{"formula": "Zn₂MgF₆(10-10) surface", "sg": "P-31m, no. 162", "case": "13.3 Å slab", "xc": "HSEsol", "surface electron affinity [eV]": 2.72}
{"formula": "Zr₃Sn₂Se₈(110) surface", "sg": "C2/m, no. 12", "case": "20.0 Å slab", "xc": "r²SCAN", "surface electron affinity [eV]": 4.55}